DFT results

Formula  Symmetry  Case  Theory  Remark  Result
AuSn2S  R-3m  -  DFT-r2SCAN  -  average net Bader charge per Au atom -0.87 e; average net Bader charge per Sn atom 0.92 e; average net Bader charge per S atom -0.98 e
Cr2S3 (chromium(III) sulfide)  P-31c  -  DFT-r2SCAN  may be too low, without LO-TO splitting  max. phonon frequency 393 cm-1
CaLa3Y3  P-1  -  DFT-r2SCAN  -  electron population outside the atomic regions per formula unit 0.13
C5H5Cl2CuNO  P2_1/c  -  r²SCAN+rVV10  -  compression modulus 14 GPa
Cs2KLuF6  I4/m  -  DFT-r2SCAN  -  electron effective mass mn* (density of states) 0.47 m₀; Nc at 300 K 8.2e+18 cm⁻³; energy difference between the first and second conduction bands 1.11 eV; ΔE(VB1–VB2) 0.00 eV
RbHoSnBr6  P312  -  r²SCAN+rVV10 shifted to the HSE06 gap  -  ordinary index no at 589 nm (E ⊥ c) 2.00; refractive index for 589 nm light polarised parallel to the c-axis 1.92
Mg2CdZnTe4  P-4m2  -  PBEsol+D3  -  volume per atom 31.2 A^3/atom
Na2Tm2B2TeO10  P2_1/c  temperature: 600 K  DFT-r2SCAN  -  a-axis lattice thermal conductivity 1.7 W/m·K; b-direction phonon thermal conductivity kph 1.7 W/m·K; LTC along the c-axis 2.4 W/m·K